formula & symmetry & method & remark & net moment per formula unit [μB] \\
\hline
LiNi9Pd2 & P-3m1 & LDA (VWN) & another spin order may be lower & 5.70 \\
Al2B2Ru4Si & P4/mmm & DFT (r2SCAN) & - & 0.00 \\
Cl13Li5Pb2 & P-1 & r2SCAN+rVV10 & - & 0.00 \\
Cl6Rb2Re & Fm-3m & hybrid DFT (HSE06) & not the ground state & 3.00 \\